Simulation summary

Task: estimate the r2SCAN meta-GGA result for orthorhombic Ba$_2$MgHfTe$_5$ (space group Cmc2$_1$, #36).
Answer: magnetic moment 0.00 μB/formula unit